Calculated properties

Q: What does HSEsol give for the Zn-Ir compound Zn₃Ir (space group I4/mmm)?
A: The minimum optical phonon frequency ω_min at the Γ point (imaginary modes negative) is 102.1 cm⁻¹.